First-principles data

According to AFQMC on cohesion (with the RPA's size correction), LiYTeSe (R3m) has an E_coh (AFQMC) of 4.50 eV atom⁻¹ and a correlation share of E_coh of 31 %.